Calculated properties

Q: What does DFT-PBEsol give for Ti [Fm-3m]?
A: The density of states within about 0.4 eV of the Fermi energy is 1.616 states/eV per atom and the maximum phonon frequency at Γ (simulation cell) is 236.3 1/cm.

Task: estimate the DFT-PBEsol result for the neutral O vacancy (VO) (4-fold site) in CsO9W3 [No. 191] (supercell of 26 atoms).
Answer: density of states within about 0.4 eV of the Fermi energy 0.174 states/eV per atom

Task: estimate the DFT-PBE result for rock-salt SnAs [Fm-3m] (remark: doubtful).
Answer: density of states within about 0.4 eV of the Fermi energy 0.379 states/eV per atom

Task: estimate the DFT (r2SCAN) result for BaCd3O4 [Pm-3m] (remark: doubtful).
Answer: density of states within about 0.4 eV of the Fermi energy 0.077 states/eV per atom

Task: estimate the DFT (r2SCAN) result for CGeSi8Sn2 [No. 8].
Answer: density of states within about 0.4 eV of the Fermi energy 0.079 states/eV per atom and ΔH_mix relative to SnGeSi4 (Cm) and SnCSi4 (Cm) 24.74 meV/atom

Task: estimate the DFT (r2SCAN) result for the (010) surface of orthorhombic PtSi [Pnma] (5.4 Å film).
Answer: density of states within about 0.4 eV of the Fermi energy 0.393 states/eV per atom

Q: What does DFT-PBEsol give for Al2Cd3HgPd2 [No. 6]?
A: The density of states within about 0.4 eV of the Fermi energy is 0.326 states/eV per atom and the ΔH_mix relative to PdCd2Al (Pm) and PdHg2Al (Pm) is 8.354 meV/atom.

Task: estimate the AM05 result for FeNiPt2 [No. 47].
Answer: density of states within about 0.4 eV of the Fermi energy 1.105 states/eV per atom, spin polarization around the Fermi energy -25.17 % and largest atomic spin magnetic moment 2.916 μ_B

Task: estimate the DFT-PBE result for a neutral Si vacancy (next to 2 Ge, 3 Si and 5 W) in W3Ge2Si4 [Fmm2] (27-atom cell).
Answer: density of states within about 0.4 eV of the Fermi energy 0.337 states/eV per atom

Task: estimate the DFT (LDA) result for RbNa5 [P-3m1].
Answer: density of states within about 0.4 eV of the Fermi energy 0.543 states/eV per atom

Task: estimate the rVV10 result for a neutral Y vacancy in YSc [P-6m2] (under -2.4% of biaxial strain in the (0001) plane, 36-atom cell).
Answer: density of states within about 0.4 eV of the Fermi energy 1.718 states/eV per atom

Task: estimate the WC result for H4HfTi [No. 123].
Answer: density of states within about 0.4 eV of the Fermi energy 0.308 states/eV per atom

Q: What does PBE+D3(BJ) give for a W-on-Nb substitution (WNb) in NbS4Sb [No. 187] (14.3% W substitution)?
A: The density of states within about 0.4 eV of the Fermi energy is 0.501 states/eV per atom.

Task: estimate the WC result for AuMgSb [No. 216] (remark: doubtful).
Answer: density of states within about 0.4 eV of the Fermi energy 0.171 states/eV per atom

Task: estimate the PW91 result for fcc silver.
Answer: density of states within about 0.4 eV of the Fermi energy 0.276 states/eV per atom

Task: estimate the DFT (r2SCAN) result for CaMg14W [No. 187].
Answer: density of states within about 0.4 eV of the Fermi energy 0.570 states/eV per atom

Task: estimate the DFT (LDA) result for a Pb-on-Ir substitution (PbIr) in IrMn3N [No. 221] (25% Pb substitution) (remark: doubtful).
Answer: density of states within about 0.4 eV of the Fermi energy 1.134 states/eV per atom

Q: What does DFT-PBEsol give for B32 GaLi (remark: doubtful)?
A: The density of states within about 0.4 eV of the Fermi energy is 0.134 states/eV per atom.

Task: estimate the DFT (LDA) result for Li3N-type sodium nitride.
Answer: density of states within about 0.4 eV of the Fermi energy 0.134 states/eV per atom

Q: What does vdW-DF-cx give for Ru substituting for Co in CoCuAl2 [P4/mmm] (12.5% Ru)?
A: The density of states within about 0.4 eV of the Fermi energy is 0.449 states/eV per atom, the spin polarization around the Fermi energy is -0.03 %, the total spin moment per cell is 0.167 μ_B and the largest atomic spin magnetic moment is 0.029 μ_B.

Q: What does DFT (LDA) give for Al2B4MnV3 [No. 8]?
A: The density of states within about 0.4 eV of the Fermi energy is 0.704 states/eV per atom.

Task: estimate the DFT-PBE result for Ta2AlB6 [R-3m].
Answer: density of states within about 0.4 eV of the Fermi energy 0.276 states/eV per atom

Task: estimate the RPBE result for a Fe-on-Mn substitution (FeMn) in manganese disulfide [No. 205] (25% Fe substitution).
Answer: density of states within about 0.4 eV of the Fermi energy 0.410 states/eV per atom, spin polarization around the Fermi energy -86.43 %, total spin moment per cell 3.016 μ_B and largest atomic spin magnetic moment 1.198 μ_B

Q: What does DFT-PBEsol give for N3Nb2Ta [No. 12] (under 10 GPa pressure)?
A: The density of states within about 0.4 eV of the Fermi energy is 0.401 states/eV per atom.